Task: estimate the r²SCAN result for Ba4V2O8Te (Cc, No. 9).
Answer: cell volume V 1278 Å³ and number of formula units Z 4

Q: What does CHGNet 0.3.0 (machine-learned potential) give for BaSrTi2O6 (Pm)?
A: The volume of the unit cell (10 atoms) is 129.7 Å³.

Task: estimate the GGA-PBEsol result for FeGaAl (Pmmm, No. 47).
Answer: unit-cell volume (Z = 1) 43.84 Å³ and volume per atom 14.61 Å³

Task: estimate the r²SCAN result for ScMnZn17 (R3m, No. 160).
Answer: cell volume (hexagonal axes, Z = 3) 848.2 Å³ and volume per atom 14.88 Å³

Q: What does r²SCAN give for Sc2InN (P63/mmc)?
A: The unit-cell volume is 137.1 Å³, the number of atoms in the cell is 8 and the volume per atom is 17.14 Å³.

Q: What does r²SCAN give for yttrium sulfide fluoride (Pnma, No. 62)?
A: The unit cell volume is 246.2 Å³ and the number of atoms in the cell is 12.

Task: estimate the PET-MAD-S 1.6 (machine-learned potential) result for Cu2HgSiS2Te2 (Fmm2, No. 42).
Answer: volume of the conventional unit cell 755.7 Å³ and number of atoms in the cell 32

Task: estimate the MACE-MPA-0 (machine-learned potential) result for PbSbAsO6 (P-31c, No. 163).
Answer: cell volume V (Z = 2) 257.2 Å³

Task: estimate the r²SCAN result for TaNiAl (Pnma, No. 62).
Answer: cell volume 169.8 Å³, number of formula units Z 4 and volume per atom 14.15 Å³

Task: estimate the PET-OMat-S (machine-learned potential) result for PbAg2GeS3Se (P21).
Answer: volume of the conventional unit cell (Z = 2) 392.7 Å³

Task: estimate the r²SCAN result for Hf2CoCuGe2 (P3m1, No. 156).
Answer: unit-cell volume (Z = 1) 93.90 Å³

Q: What does r²SCAN give for ZnCoGeS4 (I-42m, No. 121)?
A: The unit cell volume is 574.0 Å³ and the number of formula units Z is 4.

Q: What does r²SCAN give for IrAu3Be2 (P4/mmm, No. 123)?
A: The unit-cell volume is 82.20 Å³ and the number of atoms in the cell is 6.

Q: What does GGA-PBEsol give for Mo3PbO8 (Immm) (remark: doubtful)?
A: The cell volume is 295.6 Å³ and the number of atoms in the cell is 24.

Task: estimate the GGA-PBEsol result for U3ReO12 (Im-3m, No. 229).
Answer: unit cell volume (32 atoms) 532.6 Å³

Q: What does HSE give for NaHP2O6 (P1, No. 1)?
A: The volume of the conventional unit cell (10 atoms) is 149.5 Å³ and the volume per atom is 14.95 Å³.

Q: What does r2SCAN+rVV10 give for TaSn3S5Se3 (Pm, No. 6)?
A: The cell volume V (12 atoms) is 287.8 Å³.

Task: estimate the SevenNet-l3i5 (machine-learned potential) result for CsBiF4 (P4/mmm, No. 123).
Answer: cell volume V 115.4 Å³ and number of formula units Z 1

Q: What does CHGNet 0.3.0 (machine-learned potential) give for GdCoSi3 (I4mm, No. 107)?
A: The unit-cell volume is 157.7 Å³ and the number of formula units Z is 2.

Task: estimate the GGA-PBEsol result for PbHfO3 (P4mm).
Answer: unit cell volume (5 atoms) 70.61 Å³ and volume per atom 14.12 Å³

Q: What does r²SCAN give for CaAg (Cmcm, No. 63)?
A: The volume of the unit cell (Z = 4) is 214.4 Å³ and the volume per atom is 26.80 Å³.

Task: estimate the GAM result for Cd2HgZnSe4 (P-4m2, No. 115).
Answer: unit-cell volume 240.5 Å³ and number of formula units Z 1

Task: estimate the GGA-PBEsol result for RbFeCl3 (P63/mmc, No. 194).
Answer: unit cell volume 241.9 Å³ and number of formula units Z 2

Q: What does PET-OMat-S (machine-learned potential) give for HfZrSe4 (R-3m, No. 166)?
A: The volume of the conventional unit cell (hexagonal axes) is 401.1 Å³, the number of formula units Z is 3 and the volume per atom is 22.28 Å³.